Calculated properties

According to r2SCAN, monoclinic Au2GaZn in #15 has a R(450 nm) of 77 %, a R(550 nm) of 78 %, a R(633 nm) of 78 % and a R(650 nm) of 78 %.
At the r2SCAN level, orthorhombic NbRh5Ti6 in #71 shows a R(450 nm) of 50 %, a R(550 nm) of 61 %, a R(633 nm) of 63 % and a R(650 nm) of 63 %.
According to r2SCAN, orthorhombic Mg5Pd6Zn in #71 has a R(450 nm) of 52 %, a R(550 nm) of 60 %, a R(633 nm) of 68 % and a R(650 nm) of 70 %.
According to r2SCAN, VWIr6 in P-6m2 has a R(450 nm) of 65 %, a R(550 nm) of 61 %, a R(633 nm) of 60 % and a R(650 nm) of 60 %.
According to r²SCAN+rVV10, orthorhombic AuSiTe in #62 has a R(450 nm) of 36 %, a R(550 nm) of 36 %, a R(633 nm) of 42 % and a R(650 nm) of 43 %.
According to r²SCAN+rVV10, orthorhombic AuCa2Te in #63 has a R(450 nm) of 36 %, a R(550 nm) of 31 %, a R(633 nm) of 25 % and a R(650 nm) of 23 %.
According to r2SCAN, hexagonal P3Ti5 in #193 has a R(450 nm) of 47 %, a R(550 nm) of 55 %, a R(633 nm) of 58 % and a R(650 nm) of 59 %.
At the r2SCAN level, orthorhombic Cu2PdPt3 in #70 shows a R(450 nm) of 63 %, a R(550 nm) of 67 %, a R(633 nm) of 71 % and a R(650 nm) of 72 %.
At the r2SCAN level, monoclinic Ga2NiY2 in #12 shows a R(450 nm) of 43 %, a R(550 nm) of 49 %, a R(633 nm) of 52 % and a R(650 nm) of 54 %.
According to r2SCAN, Rh2AuIn in Fm-3m has a R(450 nm) of 53 %, a R(550 nm) of 56 %, a R(633 nm) of 59 % and a R(650 nm) of 59 %.
According to r2SCAN, tetragonal In4Mg5Pd4 in #87 has a R(450 nm) of 68 %, a R(550 nm) of 62 %, a R(633 nm) of 71 % and a R(650 nm) of 72 %.
At the r2SCAN level, monoclinic CaP3 (calcium triphosphide) in #12 shows a R(450 nm) of 39 %, a R(550 nm) of 36 %, a R(633 nm) of 35 % and a R(650 nm) of 35 %.
At the r2SCAN level, hexagonal ReSc3Te2Y3 in #189 shows a R(450 nm) of 42 %, a R(550 nm) of 49 %, a R(633 nm) of 52 % and a R(650 nm) of 53 %.
According to r2SCAN, monoclinic Ag5Cu2La5 in #12 has a R(450 nm) of 43 %, a R(550 nm) of 55 %, a R(633 nm) of 67 % and a R(650 nm) of 68 %.
At the r2SCAN level, cubic GaNb6Sb in #200 shows a R(450 nm) of 56 %, a R(550 nm) of 55 %, a R(633 nm) of 57 % and a R(650 nm) of 57 %.
According to r2SCAN, tetragonal MnNiP2Sc in #119 has a R(450 nm) of 45 %, a R(550 nm) of 51 %, a R(633 nm) of 57 % and a R(650 nm) of 58 %.
At the r2SCAN level, orthorhombic CuS3Ti in #62 shows a R(450 nm) of 40 %, a R(550 nm) of 38 %, a R(633 nm) of 34 % and a R(650 nm) of 33 %.
According to r²SCAN+rVV10, trigonal Ag2Cl9Rb3Sn in #164 has a R(450 nm) of 12 %, a R(550 nm) of 13 %, a R(633 nm) of 10 % and a R(650 nm) of 10 %.
According to r2SCAN, cubic NNi3Pt in #221 has a R(450 nm) of 42 %, a R(550 nm) of 49 %, a R(633 nm) of 56 % and a R(650 nm) of 57 %.
According to r2SCAN, tetragonal Cu2Ge in #129 has a R(450 nm) of 54 %, a R(550 nm) of 59 %, a R(633 nm) of 73 % and a R(650 nm) of 76 %.
According to r2SCAN, tetragonal ordered BaMgGe0.5Si0.5 in #99 has a R(450 nm) of 47 %, a R(550 nm) of 50 %, a R(633 nm) of 50 % and a R(650 nm) of 50 %.
According to r2SCAN, Heusler LiNi2Sn has a R(450 nm) of 36 %, a R(550 nm) of 47 %, a R(633 nm) of 54 % and a R(650 nm) of 55 %.
At the r2SCAN level, orthorhombic CuPd8Te2 in #71 shows a R(450 nm) of 54 %, a R(550 nm) of 60 %, a R(633 nm) of 62 % and a R(650 nm) of 63 %.
At the r2SCAN level, cubic Ir4LaSr in #216 shows a R(450 nm) of 59 %, a R(550 nm) of 72 %, a R(633 nm) of 69 % and a R(650 nm) of 69 %.